First-principles data

CuF2 in C2/m was studied in r2SCAN shifted to the HSE06 gap, where its onset of direct absorption at 1 per μm equals 4.18 eV, its calculated onset above band gap equals 0.18 eV, its onset of direct absorption at 10 per μm equals 4.37 eV, its direct absorption at 589 nm equals 0.00 per μm and its efficiency of an ideal solar cell 0.5 μm thick by direct absorption equals 0.0 %.
Within r2SCAN+U shifted to the HSE06 gap, AgMo2O2(PO4)(P2O7) in P2_1/c is found to have an onset of direct absorption at 1 per μm of 3.16 eV, a calculated onset above band gap of 0.32 eV, an onset of direct absorption at 10 per μm of 4.08 eV, a direct absorption at 589 nm of 0.00 per μm and an efficiency of an ideal solar cell 0.5 μm thick by direct absorption of 2.9 %.
Within r2SCAN+rVV10 shifted to the HSE06 gap, RbIO2Cl2 in Cmcm is found to have an onset of direct absorption at 1 per μm of 4.52 eV, a calculated onset above band gap of 0.01 eV, an onset of direct absorption at 10 per μm of 4.61 eV, a direct absorption at 589 nm of 0.00 per μm and an efficiency of an ideal solar cell 0.5 μm thick by direct absorption of 0.0 %.
ordered inverse spinel Mg2SnO4 in P4_122 was studied in r2SCAN shifted to the HSE06 gap, where its onset of direct absorption at 1 per μm equals 4.92 eV, its calculated onset above band gap equals 0.17 eV, its onset of direct absorption at 10 per μm equals 5.49 eV, its direct absorption at 589 nm equals 0.00 per μm and its efficiency of an ideal solar cell 0.5 μm thick by direct absorption equals 0.0 %.
C5H6OS2 in Pna2_1 was studied in r2SCAN+rVV10 shifted to the HSE06 gap, where its onset of direct absorption at 1 per μm equals 4.03 eV, its calculated onset above band gap equals 0.06 eV, its onset of direct absorption at 10 per μm equals 4.07 eV, its direct absorption at 589 nm equals 0.00 per μm and its efficiency of an ideal solar cell 0.5 μm thick by direct absorption equals 0.0 %.
KNa2Tl3Cl6 in C2/m was studied in r2SCAN+rVV10 shifted to the HSE06 gap, where its onset of direct absorption at 1 per μm equals 4.58 eV, its calculated onset above band gap equals 0.44 eV, its onset of direct absorption at 10 per μm equals 4.92 eV, its direct absorption at 589 nm equals 0.00 per μm and its efficiency of an ideal solar cell 0.5 μm thick by direct absorption equals 0.0 %.
K3CeAc2Se6 in C2/m was studied in r2SCAN+rVV10 shifted to the HSE06 gap, where its onset of direct absorption at 1 per μm equals 4.99 eV, its calculated onset above band gap equals 1.83 eV, its onset of direct absorption at 10 per μm equals 5.31 eV, its direct absorption at 589 nm equals 0.00 per μm and its efficiency of an ideal solar cell 0.5 μm thick by direct absorption equals 0.6 %.
FrLiMgTe2 in I-4m2 was studied in r2SCAN+rVV10 shifted to the HSE06 gap, where its onset of direct absorption at 1 per μm equals 3.21 eV, its calculated onset above band gap equals 0.04 eV, its onset of direct absorption at 10 per μm equals 4.05 eV, its direct absorption at 589 nm equals 0.00 per μm and its efficiency of an ideal solar cell 0.5 μm thick by direct absorption equals 2.7 %.
LuFeO3 in P6_3cm was studied in r2SCAN+U shifted to the HSE06 gap, where its onset of direct absorption at 1 per μm equals 3.05 eV, its calculated onset above band gap equals 0.03 eV, its onset of direct absorption at 10 per μm equals 4.14 eV, its direct absorption at 589 nm equals 0.00 per μm and its efficiency of an ideal solar cell 0.5 μm thick by direct absorption equals 3.9 %.
NH4CH2NS2 in Pca2_1 was studied in r2SCAN+rVV10 shifted to the HSE06 gap, where its onset of direct absorption at 1 per μm equals 4.01 eV, its calculated onset above band gap equals 0.30 eV, its onset of direct absorption at 10 per μm equals 4.28 eV, its direct absorption at 589 nm equals 0.00 per μm and its efficiency of an ideal solar cell 0.5 μm thick by direct absorption equals 0.1 %.
KTc2O2F9 in P2/c was studied in r2SCAN+rVV10 shifted to the HSE06 gap, where its onset of direct absorption at 1 per μm equals 3.19 eV, its calculated onset above band gap equals 0.12 eV, its onset of direct absorption at 10 per μm equals 5.85 eV, its direct absorption at 589 nm equals 0.00 per μm and its efficiency of an ideal solar cell 0.5 μm thick by direct absorption equals 2.1 %.
SrBi4Si3O13 in P6_3 was studied in r2SCAN shifted to the HSE06 gap+SOC, where its onset of direct absorption at 1 per μm equals 4.33 eV, its calculated onset above band gap equals 0.10 eV, its onset of direct absorption at 10 per μm equals 4.46 eV, its direct absorption at 589 nm equals 0.00 per μm and its efficiency of an ideal solar cell 0.5 μm thick by direct absorption equals 0.0 %.
BiAsO3 in P2_1/c was studied in r2SCAN shifted to the HSE06 gap, where its onset of direct absorption at 1 per μm equals 3.49 eV, its calculated onset above band gap equals 0.20 eV, its onset of direct absorption at 10 per μm equals 4.01 eV, its direct absorption at 589 nm equals 0.00 per μm and its efficiency of an ideal solar cell 0.5 μm thick by direct absorption equals 1.2 %.
Ca2CoWO6 in R3 was studied in r2SCAN+U shifted to the HSE06 gap, where its onset of direct absorption at 1 per μm equals 3.67 eV, its calculated onset above band gap equals 0.33 eV, its onset of direct absorption at 10 per μm equals 3.89 eV, its direct absorption at 589 nm equals 0.00 per μm and its efficiency of an ideal solar cell 0.5 μm thick by direct absorption equals 0.6 %.
Within r2SCAN+U+rVV10 shifted to the HSE06 gap, MnIBr in P2_1/c is found to have an onset of direct absorption at 1 per μm of 4.29 eV, a calculated onset above band gap of 0.71 eV, an onset of direct absorption at 10 per μm of 4.71 eV, a direct absorption at 589 nm of 0.00 per μm and an efficiency of an ideal solar cell 0.5 μm thick by direct absorption of 0.1 %.
Within r2SCAN+rVV10 shifted to the HSE06 gap, C7H4BrF2NO in P2_12_12_1 is found to have an onset of direct absorption at 1 per μm of 4.93 eV, a calculated onset above band gap of 0.01 eV, an onset of direct absorption at 10 per μm of 4.96 eV, a direct absorption at 589 nm of 0.00 per μm and an efficiency of an ideal solar cell 0.5 μm thick by direct absorption of 0.0 %.